Calculated properties

* BaRu4Sn6 (space group I-42m): DFT-r2SCAN DOS(E_F) (with SOC) 0.53 per eV per atom
* TaTiW4 (space group C2/m): PET-MAD-S 1.6 (machine-learned potential) atomic volume 16.3 Å3/atom
* hexagonal Rb3Se2Te (space group P-62m, #189): r²SCAN+rVV10 Bader partial charge averaged over Rb sites 0.79 e, Bader partial charge averaged over Te sites -0.78 e, Bader partial charge averaged over Se sites -0.80 e
* rhombohedral In6O12W (space group R-3, #148), Cl_O, site 18f at 0.02 0.18 0.88, in the growth that favours it most: r²SCAN with HSE06 band edges (remark: further charges may be stable) formation energy in the +1 charge state with the Fermi level at the valence band maximum -1.29 eV, formation energy in the 0 charge state with the Fermi level at the valence band maximum 2.22 eV
* monoclinic Ba2InPSb (space group P2_1/m, #11), at 1 GPa: DFT-PBEsol average DOS within approximately ±0.2 eV of the Fermi level 0.484 states/eV per atom
* Ti8C3N (space group P63mc): DFT-r2SCAN shear modulus 86.9 GPa, Young's modulus (Y) 222 GPa, Poisson ratio (ν) 0.28, crystallographic density D_x 4.62 g/cm^3, bulk modulus 164 GPa, universal anisotropic index 0.24
* PrP3O9 (space group C2221): DFT-r2SCAN E_form -2.71 eV/atom
* monoclinic CuK2Te2 (space group C2/m, #12): r²SCAN+rVV10 average QTAIM atomic volume of K 22.7 Å3, average QTAIM atomic volume of Cu 20.4 Å3, average QTAIM atomic volume of Te 49.2 Å3
* orthorhombic BaO4SrZn2 (space group Amm2, #38): DFT-r2SCAN bulk modulus 105 GPa
* tialite (aluminum titanate), temperature: 300: Boltzmann equation in the hybrid HSE06 direction-averaged lattice thermal conductivity κ_lat at 300 K from the HSE06 phonon BTE 11.43 W m-1 K-1, smallest principal value of the HSE06 BTE lattice thermal conductivity tensor at 300 K 10.35 W m-1 K-1, mean relative phonon linewidth at 300 K (BTE, HSE06) 2.79 %, relative coherence contribution to the lattice thermal conductivity at 300 K (BTE, HSE06) 7.72 %; vs measured: thermal conductivity 2 W/(m K) (orthorhombic, ceramic, 293 K)
* orthorhombic In2LuN5Sc2 (space group Imm2, #44): PET-OMat-S (machine-learned potential) E_form -1.05 eV/atom
* monoclinic hexavanadium tridecaoxide (space group C2/m, #12): r²SCAN+U shear modulus 73.7 GPa, Young's modulus (Y) 194 GPa, Poisson ratio (ν) 0.32, crystallographic density D_x 3.92 g/cm^3, bulk modulus 175 GPa, universal anisotropic index 0.39; vs measured: density 3.92 g/cm³
* scheelite-type hafnium silicate (space group I4_1/a, #88): DFT-r2SCAN electron effective mass 5.30 m_0
* tetragonal Cu2F8Sr (space group I422, #97): DFT-HSE06 computed E_g 3.97 eV
* monoclinic Br6I2Se (space group C2/c, #15): r²SCAN+rVV10 convex hull distance ΔE_hull 68 meV/atom, cohesion energy 1.66 eV/atom, crystallographic density D_x 4.19 g/cm^3, formation energy E_f calculated with spin–orbit coupling (SOC) -0.052 eV/atom
* Na2MgPuS4 (space group P2/m): DFT-r2SCAN principal EFG component V_zz at the Mg site 0.20 ×10²¹ V/m², EFG asymmetry parameter η at the Mg site 0.50, magnitude of the Mg quadrupole coupling constant 0.984 MHz, highest nuclear quadrupole resonance frequency of magnesium 0.283 MHz
* rhombohedral CNb2Se2 (space group R-3m, #166): r²SCAN+rVV10 (remark: metallic, and in good metals electrons carry most of the heat) Pugh ratio (K/G) 1.69, compressional wave velocity 4.23 km/s, transverse acoustic velocity 2.43 km/s, average sound speed v_avg 2.70 km/s, Debye temperature (Θ_D) 310 K, minimal lattice thermal conductivity (k_min) 0.75 W m-1 K-1
* ZnV3O8 (space group P1), (1-10) surface, ending in O over O and V, from the bulk band edges: DFT-HSE06 conduction band minimum below the vacuum level 6.01 eV
* Zn3BeSe4 (space group P-43m), interstitial H, in the growth that favours it most: r²SCAN with HSE06 band edges formation energy in the +1 charge state with the Fermi level at the valence band maximum 0.86 eV, formation energy in the -1 charge state with the Fermi level at the valence band maximum 3.88 eV
* tetragonal Au8YZn4 (space group I4/mmm, #139): DFT-r2SCAN principal EFG component V_zz at the Y site 3.32 ×10²¹ V/m², EFG asymmetry parameter η at the Y site 0.00, principal EFG component V_zz at the Zn site 2.63 ×10²¹ V/m², EFG asymmetry parameter η at the Zn site 0.74, magnitude of the Zn quadrupole coupling constant 7.75 MHz, highest nuclear quadrupole resonance frequency of zinc 2.14 MHz
* tetragonal PtRh2Ti3 (space group P4/mmm, #123): DFT-r2SCAN E_form -0.84 eV/atom
* BeCN2 (space group I-42d): DFT-r2SCAN elastic stiffness constant C11 137 GPa, elastic stiffness constant C12 43.7 GPa, elastic stiffness constant C13 108 GPa, elastic stiffness constant C33 434 GPa, elastic stiffness constant C44 47.3 GPa, elastic stiffness constant C66 53.0 GPa
* orthorhombic CuLuO3 (100) (space group Pnma, #62), 9.1 Å film: DFT-PBEsol conduction band minimum below the vacuum level 5.82 eV
* rhombohedral AsB2Bi (space group R3m, #160), -2% uniaxial strain along [11-20]: DFT-r2SCAN ⟨ε_⊥⟩ 0.292 %
* leiteite zinc metaarsenite, V_Zn: DFT-HSE06 (2−/−) thermodynamic transition level above the valence band edge 1.69 eV, (2−/−) thermodynamic transition level below the conduction band edge 3.15 eV
* orthorhombic GeS3Ta (space group Pnma, #62), start: r²SCAN: G0W0@r²SCAN hot-electron lifetime at 2 eV (G0W0) 3.4 fs, electron inelastic mean free path λ at 2 eV in the G0W0 approximation 0.7 nm, hot-hole lifetime at 2 eV (G0W0) 4.4 fs, hole IMFP at 2 eV (G0W0) 1.1 nm, electron inelastic mean free path λ at 5 eV in the G0W0 approximation 0.4 nm
* rhombohedral Li3MnN3Na (space group R-3, #148): r²SCAN with spin–orbit coupling Mn orbital moment for magnetization along the c axis -0.013 Bohr magnetons, manganese orbital moment m_orb for S ∥ a -0.015 Bohr magnetons
* Nb2Ru (space group I4/mcm): DFT-r2SCAN crystallographic density D_x 9.217 g/cm^3, average distance from each atom to its closest neighbor 2.688 Å, cell length a 6.182 Å, lattice constant c 5.409 Å, mean Ru-site bond distance (CN = 10) 2.692 Å
* orthorhombic Al3Ir2NiSc2Zr (space group Amm2, #38): DFT-r2SCAN Bader partial charge averaged over Sc sites 1.60 e, Bader partial charge averaged over Zr sites 1.64 e, Bader partial charge averaged over Ni sites -3.09 e, Bader partial charge averaged over Ir sites -2.94 e, Bader partial charge averaged over Al sites 1.38 e
* tetragonal AlN2Ti (space group P4/mmm, #123), N 1s XPS peak, reference: TiN, in space group 225: DFT-r2SCAN core-level binding energy referenced to the Fermi level 397.71 eV, XPS binding energy shift 0.54 eV, initial-state contribution to the core-level shift 0.12 eV, final-state contribution to the core-level shift 0.42 eV
* monoclinic Al6GeHf2 (space group C2/m, #12): DFT-r2SCAN CIELAB lightness 83, a* value 0.00, CIE 1976 b* coordinate -1, chroma in the CIE L*a*b* colour space 1
* La2SnSi (space group Amm2): DFT-r2SCAN elastic stiffness constant C44 37.2 GPa, elastic stiffness constant C55 42.9 GPa, elastic stiffness constant C66 53.7 GPa